Ni2PtW (space group I-4m2, No. 119) / EAM (force field) / unit-cell volume 104.7 Å³ / number of atoms in the cell 8
fluorite-type Al2Cu / PBE+D3(BJ) / unit-cell volume 186.8 Å³ / number of atoms in the cell 12